Rb2PbO3 (Cmc2_1, no. 36) / a calculation of effective masses (r2SCAN on HSE06's structure, without spin-orbit coupling) / mean hole mass in r2SCAN: 5.26 mₑ / density-of-states mass of the electrons: 0.49 mₑ / electron mass in the lightest direction: 0.37 mₑ / electron mass in the heaviest direction: 0.60 mₑ / electrons' distance to the next band at their edge: 2.17 eV / density-of-states mass of the holes: 13.51 mₑ